Calculated properties

DFT-r2SCAN gives Mn5FeGe3 (P6_3/mcm, no. 193) a number of electrons in occupied 3d states per Mn atom of 5.8, a DOS-weighted average of E − EF over occupied Mn 3d states of -2.75 eV, a number of electrons in occupied 3d states per Fe atom of 6.8, a DOS-weighted average of E − EF over occupied Fe 3d states of -2.47 eV, a number of electrons in occupied 4s states per Ge atom of 1.5 and a DOS-weighted average of E − EF over occupied Ge 4s states of -9.72 eV.